First-principles data

| compound | symmetry | method | wavenumber of the lowest-lying optical phonon at the Brillouin zone centre (negative if imaginary) [1/cm] |
|---|---|---|---|
| MgZn5CdSe7 | Cm | r2SCAN meta-GGA | 34.75 |
| VTaNbC3 | P-3m1 | HSE06 hybrid DFT | 71.02 |